{"formula": "PbCl2·2H2O", "sg": "P1", "xc": "r²SCAN+rVV10", "unit-cell volume [Å³]": 139.0, "number of atoms in the cell": 9}
{"formula": "CaInSCl", "sg": "No. 160", "xc": "r²SCAN+rVV10", "unit-cell volume (hexagonal axes, 12 atoms) [Å³]": 332.3, "volume per atom [Å³]": 27.69}
{"formula": "In2PAs", "sg": "No. 160", "xc": "PBE+D3(BJ)", "unit-cell volume (hexagonal axes) [Å³]": 329.9, "number of formula units Z": 3, "volume per atom [Å³]": 27.49}
{"formula": "ScCrO4", "sg": "No. 35", "xc": "r²SCAN+U", "unit-cell volume (12 atoms) [Å³]": 131.4}
{"formula": "SrRu2Ge2", "sg": "I4/mmm", "xc": "r²SCAN", "unit-cell volume [Å³]": 192.7, "number of atoms in the cell": 10}
{"formula": "ScAlN2", "sg": "No. 12", "xc": "MACE-MPA-0+D3(BJ) (machine-learned potential)", "unit-cell volume [Å³]": 157.7, "number of formula units Z": 4}
{"formula": "Nb3WMo6", "sg": "No. 38", "xc": "GGA-PBEsol", "remark": "doubtful: it relaxed to a cell whose proportions differ from the given one's by over 8%", "unit-cell volume [Å³]": 318.7, "number of atoms in the cell": 20}
{"formula": "Mn2Fe5Co", "sg": "P4mm", "xc": "GGA-PBEsol", "unit-cell volume [Å³]": 86.43, "number of atoms in the cell": 8}